gamma-CuBr (F-43m) / DFT-r2SCAN / unit cell volume (8 atoms) 180.3 Å³